compound; space group; case; functional; calculated minimum direct band gap [eV]; lab value
PbZnS2; P63mc; same cell size and shape as PbZnSe2; rVV10; 1.216; -
cubic antiperovskite Ca3NSb; -; under uniaxial strain of +0.8% in the [001] direction; TASK; 1.388; -
Al2BAs3; P3m1; +2.4% [1-100]/[0001] shear strain; HSE06@PBE; 1.128; -
zinc-blende CdTe; F-43m; -; WC; 0.640; band gap 1.44 eV (β, 300 K)
Cd5MgS3Se3; P3m1; -; DFT-r2SCAN; 1.226; -
orthorhombic PbF2; -; -; rev-vdW-DF2; 4.543; PbF2 (cubic, Fm-3m): band gap 5.0 eV
NbWReS6; -; 2D slab, biaxially strained in plane by +2.4%; DFT (LDA); 1.236; -
zinc blende ZnS; -; (001) plane strained biaxially by +1%; DFT-HSE06; 3.404; unstrained ZnS (sphalerite, F-43m): band gap 3.6 eV (at Γ)
Sr2PI; R-3m; same cell size and shape as Ca2PI; HSE06@PBE; 1.895; -
Be2C; Fm-3m; -1.6% biaxial strain in the (001) plane; GW (G0W0 from PBE); 5.229; -
cubic CdSe; F-43m; -; HSE06@PBE; 1.373; band gap 1.7 eV (sphalerite, 300 K, direct)
InGaO3; R3c; +1.5% biaxial strain in the (11-20) plane; HSE06@PBE; 2.826; unstrained InGaO3 (β-Ga2O3 type, C2/m): band gap 3.3 eV (approximate)
cristobalite-type BPO4; -; -; DFT-PBEsol; 7.543; -
TiNiGe; F-43m; on the lattice of TiNiSn; SCAN; 1.417; -
HfZr2TiO8; C222; -; DFT-PBEsol; 3.032; -
zinc-blende AlP; F-43m; -; HSE06@PBE; 4.147; smallest direct gap 3.6 eV (cubic, 4.2 K, at Γ point)